CaAuZnGe2 in I-4m2, No. 119 | r2SCAN | average Bader volume of Ca 14.3 Å3 | average Bader volume of Au 24.7 Å3 | average Bader volume of Zn 15.3 Å3 | average Bader volume of Ge 21.8 Å3
Cs2NaRuF6 in Fm-3m | r2SCAN | average Bader volume of Cs 30.6 Å3 | average Bader volume of Na 8.5 Å3 | average Bader volume of Ru 12.0 Å3 | average Bader volume of F 14.3 Å3
SrPd2Al5 in Immm | r2SCAN | average Bader volume of Sr 19.0 Å3 | average Bader volume of Pd 34.3 Å3 | average Bader volume of Al 12.7 Å3
Ir2ZrIn in Pmmm, No. 47 | r2SCAN | average Bader volume of Ir 21.2 Å3 | average Bader volume of Zr 12.0 Å3 | average Bader volume of In 14.7 Å3